r2SCAN gives La2Sc [P-62m] a net magnetic moment of 0.00 μB per formula unit.
r2SCAN+U predicts that NaFePO4 [Pna21] has a net magnetic moment of 0.00 μB per formula unit.
r2SCAN gives Zr6Sn3C4 [P63/mmc] a net magnetic moment of 0.00 μB per formula unit.
r2SCAN gives CoNi2 [Pnma] a net magnetic moment of 3.32 μB per formula unit.